Electrons in As2Te2Se (R-3m) was studied in r2SCAN + SOC (remark: The undoped crystal's own electrons and holes change the coefficient by 10 μV/K or more up to 10¹⁸ per cm³ at 600 K and up to 10¹⁹ at 900 K, and the second set's often at heavier doping and lower temperature too. Those values hang on the gap, and on giving electrons and holes the same relaxation time. r2SCAN usually makes a gap too narrow. HSE06 gives these bands a gap of 0.61 eV), where its highest power factor over relaxation time (with a coefficient of at least 100 microvolt per K, 300 K) equals 7.6 ×10¹⁰ W/(m K² s).
C substituting for O adjacent to N substituting for O in quartz (silicon(IV) oxide) (No. 154) was studied in HSE06 (remark: C_O–N_O(-1) has rearranged away from the named sites; C_O–N_O(-1) may not be converged), where its transition level above valence band (0/-1) equals 5.25 eV and its transition level below conduction band (0/-1) equals 2.54 eV.
A neutral Al vacancy in Au3Al2 (Pnma) (Al-rich) was studied in r²SCAN, where its formation energy equals 1.2 eV.
Interstitial H in LiAlSi2O6 (C2/c) (in the growth that favours it most) was studied in r2SCAN with HSE06 band edges, where its formation energy with Fermi level in mid gap equals 1.63 eV.
the (100) In<sub>4</sub>IrNiBa<sub>2</sub> surface (No. 38) (outermost layer half a layer of In, subsurface BaNi and, on the other side, outermost layer half a layer of In, subsurface In and BaIr) was studied in r²SCAN, where its mean surface energy equals 0.86 J/m² and its mean tensile surface stress averaged over directions equals 0.5 N/m.
Within PET-OMAD-S (machine-learned potential), ScGeSbS4 (R3m) (remark: doubtful: it includes the strain energy of another functional's geometry) is found to have a formation energy of -0.8 eV per atom.
Rb2TlLaCl6 (#14) was studied in r2SCAN+rVV10, where its energy above hull equals 61 meV/atom, its cohesive energy equals 3.90 eV/atom, its density equals 3.56 g/cm³ and its formation energy with spin-orbit coupling equals -2.266 eV/atom.
Within r²SCAN, the (100) monoclinic lanthanum disulphide surface (outermost layer S, subsurface La, from the bulk band edges) is found to have a surface ionization energy of 5.6 eV.
V<sub>2</sub>O<sub>3</sub>F<sub>3</sub> (No. 1) was studied in r2SCAN+U, where its volume equals 12 Å³ per atom.
BiGeF<sub>7</sub> (No. 4) was studied in r²SCAN, where its strongest Raman line equals 655 cm-1, its strongest Raman line percent of area equals 28, its strongest Raman line efficiency equals 54 ×10⁻⁹ per cm per sr, its total Raman efficiency equals 190 ×10⁻⁹ per cm per sr and its mean electronic permittivity equals 2.54.
CuBiO<sub>3</sub> (No. 62) was studied in r²SCAN, where its electron mass (along a) equals 1.6 m_e, its electron mass (along b) equals 1.9 m_e and its electron mass (along c) equals 3.4 m_e.
Rb2TeBr3Cl3 (Cm) was studied in r²SCAN (remark: without LO-TO splitting), where its highest zone-center phonon frequency equals 260 cm⁻¹.
Within r2SCAN+U, MnFe5(PO4)6 (P1) is found to have an elastic constant (C44) of 52.8 GPa, an elastic constant (C55) of 43.2 GPa, an elastic constant (C66) of 42.5 GPa, an elastic constant (C14) of 1.2 GPa, an elastic constant (C15) of -14.5 GPa and an elastic constant (C16) of 6.4 GPa.
Within r2SCAN+rVV10 and r2SCAN, GaLaSe<sub>2</sub> (No. 8) is found to have a largest shear thickness coupling k2 of 1.3 %, a largest clamped film e31f of 0.47 C/m² and a largest harvesting figure of 1.1 GPa.
Within r2SCAN+rVV10 with HSE06 band edges, Cs<sub>2</sub>PtC<sub>2</sub>(10-10) on CuGaS<sub>2</sub>(110), lattice match 2 is found to have a valence offset (film less substrate) of 2.27 eV and a conduction offset (film less substrate) of 1.60 eV.
Nb<sub>2</sub>Tl<sub>4</sub>S<sub>11</sub> (No. 2) was studied in B3LYP, where its lattice constant a equals 8.469 Å, its lattice constant b equals 9.611 Å, its lattice constant c equals 13.819 Å, its cell angle α equals 71.86 degrees, its cell angle β equals 88.40 degrees and its cell angle γ equals 84.03 degrees.
Within r²SCAN, PaAg<sub>2</sub>F<sub>8</sub> (No. 42) is found to have a magnetisation of 0.070 T and a spin polarisation at Fermi level of -100 %.
Within r2SCAN shifted to the HSE06 gap, HfFr<sub>2</sub>Te<sub>3</sub>O<sub>12</sub> (No. 166) is found to have a refractive index at 589 nm (across c) of 1.92 and a refractive index at 589 nm (along c) of 1.96.
Within PBEsol, PdBaO<sub>3</sub> (No. 186) (uniaxially strained by +1.2% along [11-20]) is found to have a lowest optical phonon at the zone centre (negative if imaginary) of 80.97 cm⁻¹, a mean electronic relative permittivity of 5.673 and a long-wavelength refractive index (mean over directions) of 2.382.
the (10-10) TiP-type hafnium monophosphide surface (No. 194) (outermost layer P (out of Hf<sub>2</sub>P), subsurface 2 Hf (out of Hf<sub>2</sub>P) and 2 P) was studied in r²SCAN, where its work function equals 4.1 eV.
Ba4SrHf5O15 (R-3m) was studied in r2SCAN shifted to the HSE06 gap, where its onset of direct absorption at 1 per μm equals 5.40 eV, its calculated onset above band gap equals 0.19 eV, its onset of direct absorption at 10 per μm equals 6.07 eV, its direct absorption at 589 nm equals 0.00 per μm and its efficiency of an ideal solar cell 0.5 μm thick by direct absorption equals 0.0 %.
the (0001) NiSb<sub>3</sub>P<sub>6</sub>O<sub>24</sub> surface (No. 146) (outermost layer Ni, subsurface 3 O, from the bulk band edges) was studied in r2SCAN+U, where its surface electron affinity equals 7.2 eV.
Within r²SCAN, the (110) ZnAu<sub>5</sub>Ca surface (No. 119) (outermost layer half a layer of Au, subsurface AuZn and, on the other side, outermost layer half a layer of Au, subsurface CaAu<sub>2</sub>) is found to have a mean surface energy of 0.94 J/m² and a mean tensile surface stress averaged over directions of 1.6 N/m.
Within r²SCAN, Am<sub>2</sub>O<sub>2</sub>Se (No. 164) is found to have a permittivity at 633 nm (ε1) of 3.3 and a permittivity at 633 nm (ε2) of 0.12.
ZrTi<sub>2</sub>C (No. 12) was studied in revTPSS (remark: doubtful), where its mean Fermi velocity equals 2.259 10⁵ m/s.
Within r²SCAN, TiSi<sub>2</sub>O<sub>6</sub> (No. 15) is found to have a density of 3.17 g/cm³, an energy above competing phases of 23 meV/atom and a cohesive energy of 6.53 eV/atom.
Within r²SCAN, Sn<sub>5</sub>In<sub>2</sub>V<sub>3</sub> (No. 12) is found to have a formation energy of 0.0 eV per atom.
the (100) In<sub>2</sub>CuPSe<sub>2</sub> surface (No. 119) (10.3 Å thick film) was studied in MS0, where its surface ionization energy equals 4.5 eV.
Ruddlesden-Popper Ba2ZrO4 (I4/mmm) was studied in an optimally tuned hybrid with spin-orbit coupling, where its calculated band gap equals 5.2 eV.
Within r2SCAN+rVV10, the (110) CrB-type PtZr surface is found to have a work function of 4.4 eV.
Within r²SCAN, the (111) InPd surface (No. 221) (outermost layer In, subsurface Pd) is found to have a work function of 4.5 eV.
Within r²SCAN, Ba2Pt3Sn4Ge (P-4m2) is found to have an interband ε2 (3 eV) of 9.4 and an interband ε2 (5 eV) of 7.2.